Calculations on Ba8Ta16PoO23(PO4)16 (C2) with DFT-r2SCAN yield a unit cell volume (Z = 2) of 3625 Å³ and a volume per atom of 14.16 Å³.
With BEEF-vdW, we obtain for ScHf₂NbC₄ (P2/m, no. 10) a unit cell volume of 97.25 Å³ and a number of atoms in the cell of 8.